formula	space group	method	net moment [μB/formula unit]
orthorhombic Ti6InGa	Pmma, No. 51	r2SCAN	0.00